Calculated properties

Zr2Rh5Sb in Pbam by r²SCAN → Sb 5p PDOS per atom integrated over occupied states 3.3, centre of gravity of the occupied Sb 5p states with respect to the Fermi energy -5.00 eV